Simulation summary

## TiGa₂F₈ [C2/m]
evGW@r2SCAN results
calculated band gap: 6.89 eV

## Na11Li5Ba14N6 [F-43m]
DFT-r2SCAN results
volume: 39.5 Å³/atom

## Pb₄SnS₃Se₂ [Imm2], under biaxial strain of -2% in the (100) plane
DFT-r2SCAN results
remark: without LO-TO splitting
highest zone-center phonon frequency: 221 cm-1

## Rb₂NaNbOF₅ [I4mm]
r2SCAN shifted to the HSE06 gap results
refractive index at 589 nm (across c): 1.51
refractive index at 589 nm (along c): 1.62